DFT results

Calculations on Y2Sn3Sb (space group I41/amd, no. 141) with r2SCAN meta-GGA yield a bulk modulus K of 62 GPa.
With r2SCAN meta-GGA, we obtain for Cu2ZnTiTe4 (space group P31, no. 144) a bulk modulus K of 30 GPa.
Calculations on Sr2CaP4 (space group Fdd2) with r2SCAN+rVV10 yield a bulk modulus K of 49 GPa.
Calculations on ZnAl2SiO6 (space group R3, no. 146) with r2SCAN+U yield a bulk modulus K of 248 GPa.